At the DFT-PBEsol level, hexagonal TaN (tantalum nitride) [P63/mmc, No. 194] shows a conventional cell volume (Z = 2) of 41.86 Å³.
At the DFT (r2SCAN) level, Sr8Rh3TiO16 [I-42m] shows a unit cell volume (56 atoms) of 765.0 Å³ and a volume per atom of 13.66 Å³.
At the DFT-PBEsol level, K5Cl3Br2 [R-3m] shows a cell volume (hexagonal axes, 30 atoms) of 957.4 Å³.
According to DFT-PBE, LiLuF4 [I41/a] has a conventional cell volume of 286.8 Å³ and a number of formula units Z of 4.
According to PET-OMAD-S (machine-learned potential), rhombohedral Y5Sc3As2P6 [R-3m, No. 166] has a cell volume (hexagonal axes) of 1008 Å³ and a number of formula units Z of 3.
At the DFT (LDA) level, monoclinic Hf2TaN3 [C2/m, No. 12] shows a volume of the conventional unit cell of 130.0 Å³ and a number of atoms in the cell of 12.
According to DFT-PBEsol, monoclinic Ta3VS10 [Pm, No. 6] has a volume of the unit cell of 369.7 Å³ and a number of formula units Z of 1.
According to DFT (r2SCAN), rhombohedral Sc6HfN6 [R-3, No. 148] has a unit cell volume (hexagonal axes, Z = 3) of 482.4 Å³.
At the hybrid DFT (HSE06) level, orthorhombic Ir6Zn3ZrAl2 [Immm, No. 71] shows a unit cell volume (Z = 2) of 338.7 Å³.
At the PET-OMAD-S (machine-learned potential) level, trigonal AgInS2 (silver indium sulfide) [P3m1, No. 156] shows a unit cell volume of 84.22 Å³ and a number of formula units Z of 1.
At the HISS level, monoclinic Au3Bi3Te5Se [Cm, No. 8] (remark: doubtful: the cells may differ in a second way, such as a distortion that only some of them made, so their differences needn't come from the stated change) shows a unit cell volume (Z = 2) of 735.0 Å³ and a volume per atom of 30.62 Å³.
According to DFT (r2SCAN), rhombohedral Ba3Ta2O8 [R-3m, No. 166] has a unit cell volume (hexagonal axes) of 681.7 Å³ and a number of formula units Z of 3.
According to hybrid DFT (HSE06), rhombohedral PbSn4S5 [R-3m, No. 166] has a unit cell volume (hexagonal axes, 30 atoms) of 748.4 Å³.
According to DFT-PBEsol, Re3Co3Pt2 [P-6m2] has a conventional cell volume of 104.9 Å³ and a number of atoms in the cell of 8.
At the B3LYP level, tetragonal Cs2InBr5 [P4/mmm, No. 123] shows a unit cell volume of 367.3 Å³, a number of formula units Z of 1 and a volume per atom of 45.92 Å³.
According to DFT-PBEsol, tetragonal Sc2SiO2 [I4/mmm, No. 139] has a unit cell volume of 152.7 Å³ and a number of formula units Z of 2.
According to LAK, tetragonal Ti2Ag [I4/mmm, No. 139] has a unit-cell volume (6 atoms) of 108.4 Å³.
According to r2SCAN+U, triclinic Fe8SiO3(PO4)(P2O7)3 [P1, No. 1] has a unit-cell volume of 488.4 Å³ and a number of formula units Z of 1.
At the r2SCAN+rVV10 level, triclinic C10H11BrN3O3Re [P-1, No. 2] shows a unit cell volume (58 atoms) of 644.4 Å³ and a volume per atom of 11.11 Å³.
According to DFT (r2SCAN), Co2Ru3Ga3 [R3m] has a unit cell volume (hexagonal axes, 24 atoms) of 314.4 Å³.
At the DFT (r2SCAN) level, tetragonal ordered Hf0.25Zr0.75Pd3 [P4/mmm, No. 123] shows a unit-cell volume of 254.9 Å³ and a number of atoms in the cell of 16.
At the PET-OMat-S (machine-learned potential) level, orthorhombic AgHgSCl [Pmma, No. 51] shows a conventional cell volume of 435.9 Å³ and a number of atoms in the cell of 16.
At the MACE-MPA-0 (machine-learned potential) level, Hf2TiIrO8 [C2/m] shows a cell volume V (Z = 2) of 286.3 Å³.
At the r2SCAN+U level, CsCuF3 [I4/mcm] shows a unit cell volume (Z = 4) of 324.2 Å³ and a volume per atom of 16.21 Å³.
According to DFT (r2SCAN), rhombohedral Li6Dy4S9 [R3m, No. 160] has a volume of the unit cell (hexagonal axes) of 1170 Å³ and a number of atoms in the cell of 57.
At the DFT-PBEsol level, orthorhombic MnPdCo2Ni4 [Pmm2, No. 25] shows a volume of the unit cell (8 atoms) of 88.67 Å³.
At the SevenNet-0 (machine-learned potential) level, YScGa2N4 [Cm] shows a conventional cell volume of 187.0 Å³ and a number of formula units Z of 2.
According to DFT (r2SCAN), rhombohedral CdZn3Se3Te [R3m, No. 160] has a volume of the unit cell (hexagonal axes) of 615.1 Å³, a number of formula units Z of 3 and a volume per atom of 25.63 Å³.
According to MACE-MPA-0 (machine-learned potential), hexagonal VHI [P63/mmc, No. 194] has a unit cell volume of 141.5 Å³ and a number of atoms in the cell of 6.
According to DFT (r2SCAN), cubic Mg3B7O13Br [F-43c, No. 219] has a unit cell volume (192 atoms) of 1761 Å³.
At the DFT (r2SCAN) level, orthorhombic Sr4In3Ge [Amm2, No. 38] shows a unit cell volume (16 atoms) of 549.3 Å³.
At the r2SCAN+rVV10 level, tetragonal Hf4In5Al [P4/m, No. 83] shows a unit cell volume of 207.0 Å³ and a number of formula units Z of 1.